## InGaAs (6.25% In)–AlAsP (75% P) heterointerface grown on GaAs(001)
HSE06 + spin-orbit coupling results
ΔE_c (AlAs0.25P0.75 relative to In0.0625Ga0.9375As): -0.156 eV
ΔE_v (In0.0625Ga0.9375As relative to AlAs0.25P0.75): 0.835 eV
computed bandgap of In0.0625Ga0.9375As: 1.19 eV
computed bandgap of AlAs0.25P0.75: 1.87 eV

## GaAs/In0.5625Al0.4375P on In0.5625Al0.4375P(001)
HSE06 + spin-orbit coupling results
ΔE_c (In0.5625Al0.4375P relative to GaAs): 0.261 eV
ΔE_v (GaAs relative to In0.5625Al0.4375P): 0.742 eV
computed bandgap of GaAs: 1.18 eV
computed bandgap of In0.5625Al0.4375P: 2.19 eV

## SiGe (28.125% Ge)–SiGe (9.375% Ge) heterointerface grown on Si(001)
HSE06 + spin-orbit coupling results
ΔE_c (Si0.90625Ge0.09375 relative to Si0.71875Ge0.28125): -0.064 eV
ΔE_v (Si0.71875Ge0.28125 relative to Si0.90625Ge0.09375): 0.195 eV
computed bandgap of Si0.71875Ge0.28125: 0.915 eV
computed bandgap of Si0.90625Ge0.09375: 1.046 eV

## Hg0.5625Zn0.1875Cd0.25S0.75Se0.25–Hg0.0625Zn0.125Cd0.8125Se heterointerface grown on InP(001)
HSE06 + spin-orbit coupling results
ΔE_c (Hg0.0625Zn0.125Cd0.8125Se relative to Hg0.5625Zn0.1875Cd0.25S0.75Se0.25): 0.458 eV
ΔE_v (Hg0.5625Zn0.1875Cd0.25S0.75Se0.25 relative to Hg0.0625Zn0.125Cd0.8125Se): -0.166 eV
computed bandgap of Hg0.5625Zn0.1875Cd0.25S0.75Se0.25: 0.985 eV
computed bandgap of Hg0.0625Zn0.125Cd0.8125Se: 1.28 eV

## In0.1875Al0.625Ga0.1875As–AlGaAs (62.5% Al) heterointerface grown on GaAs(001)
HSE06 + spin-orbit coupling results
ΔE_c (Al0.625Ga0.375As relative to In0.1875Al0.625Ga0.1875As): 0.057 eV
ΔE_v (In0.1875Al0.625Ga0.1875As relative to Al0.625Ga0.375As): 0.066 eV
computed bandgap of In0.1875Al0.625Ga0.1875As: 1.831 eV
computed bandgap of Al0.625Ga0.375As: 1.955 eV

## KSbO3–KNbO3 heterointerface grown on SrTiO3(001)
a dielectric-dependent hybrid + spin-orbit coupling results
remark: this method failed a lab check: barrier for electrons
ΔE_c (KNbO3 relative to KSbO3): 1.918 eV

## HgCdS (31.25% Hg)–HgCdS (68.75% Hg) heterointerface grown on InP(001)
HSE06 + spin-orbit coupling results
ΔE_c (Hg0.6875Cd0.3125S relative to Hg0.3125Cd0.6875S): -0.408 eV
ΔE_v (Hg0.3125Cd0.6875S relative to Hg0.6875Cd0.3125S): -0.254 eV
computed bandgap of Hg0.3125Cd0.6875S: 1.474 eV
computed bandgap of Hg0.6875Cd0.3125S: 0.813 eV

## In0.0625Al0.75Ga0.1875As–AlAs heterointerface grown on Al0.6875Ga0.3125As(001)
HSE06 + spin-orbit coupling results
ΔE_c (AlAs relative to In0.0625Al0.75Ga0.1875As): -0.119 eV
ΔE_v (In0.0625Al0.75Ga0.1875As relative to AlAs): 0.183 eV
computed bandgap of In0.0625Al0.75Ga0.1875As: 1.923 eV
computed bandgap of AlAs: 1.986 eV